First-principles data

orthorhombic YAuZn in Pnma was studied in DFT (r2SCAN), where its lightness in the CIE L*a*b* color space equals 79, its CIE a* equals 5, its b* (CIELAB color) equals 10 and its CIE 1976 a,b chroma equals 11.
Within DFT (r2SCAN), monoclinic CaInSn in P2_1/c is found to have a mean imaginary part of the interband dielectric function from 800 to 2500 nm of 22.
Within DFT (r2SCAN), rhombohedral Ca2SSe in R-3m (biaxially strained by +0.75% in the (0001) plane) is found to have a lowest zone-center optical phonon frequency (negative if imaginary) of 148.6 1/cm, an orientation-averaged phonon thermal conductivity at 300 K of 9.407 W/mK, a lattice thermal conductivity perpendicular to the c axis at 300 K of 9.509 W/mK, a κ_ph ∥ c at 300 K of 9.202 W/mK and a mean phonon thermal conductivity κ_ph at 300 K, excluding phonon-isotope scattering of 9.968 W/mK.
Within r²SCAN shifted to the HSE06 gap, trigonal AcInPuO6 in P-31c is found to have a static refractive index n(0) of 2.04, an optical dielectric constant of 4.18, a real refractive index (589 nm) of 2.12, a birefringence in the long-wavelength limit of 0.110, an optical birefringence at 589 nm of 0.142 and a direct optical absorption onset E_onset at 1 μm⁻¹ of 2.71 eV.
Within DFT (LDA), CaSF in C2/m is found to have an electron effective mass of 1.17 m_0.
tetragonal barium dioxide in I4/mmm was studied in DFT (r2SCAN), where its phonon frequency ω of the mode with the highest Raman intensity equals 908 1/cm, its area percentage of the strongest Raman peak equals 97, its scattering efficiency of the strongest Raman-active phonon equals 150 ×10⁻⁹ per cm per sr, its total Raman scattering efficiency S equals 150 ×10⁻⁹ per cm per sr and its average electronic contribution to the dielectric constant equals 3.36.
orthorhombic NiPdAu in Cmcm was studied in DFT (r2SCAN), where its μ_0M equals 0.26 T and its P(E_F) equals -41 %.
P-type transport in monoclinic MgZn3W4O16 in P2 was studied in HSE06 with spin–orbit coupling, where its Seebeck coefficient S at T = 300 K and doping concentration 1e+18 cm⁻³ equals 687 μV/K, its Seebeck coefficient S at T = 300 K and doping concentration 1e+19 cm⁻³ equals 489 μV/K, its Seebeck coefficient S at T = 300 K and doping concentration 1e+20 cm⁻³ equals 296 μV/K and its Seebeck coefficient S at T = 300 K and doping concentration 1e+21 cm⁻³ equals 131 μV/K.
Within DFT (r2SCAN), monoclinic CaGeIrO5 in C2/c (remark: may be too low, without LO-TO splitting) is found to have an ω_max of 816 1/cm.
Within DFT (r2SCAN), tetragonal Mg2Pt9Ge in P4/mmm is found to have a K_0 of 214 GPa.
Within DFT (r2SCAN), orthorhombic KAg2F3 in Cmc2_1 is found to have an energy separation ΔE to the next valence band of 0.27 eV.
betaII-lithium iron orthosilicate was studied in r²SCAN+U and HSE06 (remark: signs depend on the cell's orientation), where its piezoelectric strain tensor component d15 equals -4.8 pC/N, its piezoelectric strain tensor component d24 equals -8.4 pC/N, its piezoelectric strain tensor component d31 equals -3.9 pC/N, its piezoelectric strain tensor component d32 equals -4.9 pC/N and its piezoelectric strain tensor component d33 equals 11.1 pC/N.
Within hybrid DFT (HSE06), hexagonal cesium manganese triiodide in P6_3/mmc is found to have an optical dielectric constant of 3.78, an index of refraction of 1.94, a double refraction of 0.049, an optical reflectivity at photon energies below E_g of 0.103 and an α_e of 22.8 Å³ per formula unit.
Within r²SCAN shifted to the HSE06 gap, BaSrGa4O8 in P-31m is found to have a static refractive index n(0) of 1.77, an optical dielectric constant of 3.12, a real refractive index (589 nm) of 1.79, a birefringence in the long-wavelength limit of 0.015, an optical birefringence at 589 nm of 0.017 and an Abbe's number of 42.
monoclinic Tl2Tm2PaS6 in C2/m was studied in r²SCAN+rVV10 shifted to the HSE06 gap, where its static refractive index n(0) equals 2.34, its optical dielectric constant equals 5.50, its real refractive index (589 nm) equals 2.66, its birefringence in the long-wavelength limit equals 0.049, its optical birefringence at 589 nm equals 0.319 and its direct optical absorption onset E_onset at 1 μm⁻¹ equals 2.06 eV.
Within r²SCAN+U, monoclinic Sr2CaNpO6 in P2_1/c is found to have an average Bader volume per Sr atom of 17.0 Å3, an average Bader volume per Ca atom of 11.5 Å3, an average Bader volume per Np atom of 13.7 Å3 and an average Bader volume per O atom of 15.2 Å3.
cubic Y3InN in Pm-3m (+2.25% biaxial strain parallel to (001), zero out-of-plane strain) was studied in DFT (PBEsol), where its intrinsic resistivity at 300 K equals 25.7 μΩ-cm.
Within r²SCAN with HSE06 band edges, the point defect Mg_Cu in tetragonal BaCuSeF in P4/nmm (optimal growth conditions for forming the defect) is found to have an energy of formation for net charge +1 with the electron chemical potential at the VBM of 0.76 eV, an energy of formation for net charge 0 with the electron chemical potential at the VBM of 3.20 eV and an energy of formation for net charge -1 with the electron chemical potential at the VBM of 5.41 eV.
monoclinic K2Dy4Cu4Se9 in C2/m was studied in DFT (r2SCAN), where its E_f equals -1.51 eV atom⁻¹.
Within r²SCAN+rVV10, a La2Si2O7(011) [P2_1/c]/LiBr(100) [Fm-3m] junction is found to have a work per unit area to separate the interface into two free surfaces of 0.655 J/m^2, a smallest cross-interface atomic separation of 1.82 Å and an interface dipole of -2.85 eV.
Within r²SCAN+rVV10, monoclinic La4Bi2AsSe in P2/m is found to have a reflectance at 450 nm of 36 %, a reflectance at 550 nm of 34 %, a reflectance at 633 nm of 32 % and a reflectance at 650 nm of 33 %.
tetragonal CaIrSn3 in I4mm was studied in DFT (r2SCAN), where its volume per atom equals 25.1 Å^3/atom.
The S_C–C_i center in cubic carbon in Fd-3m was studied in DFT (r2SCAN), where its ε(+1/+2) − E_v equals -0.06 eV.
Within DFT (r2SCAN), monoclinic Ra2EuUO6 in P2_1/c is found to have a volume per atom of 17.6 Å^3/atom.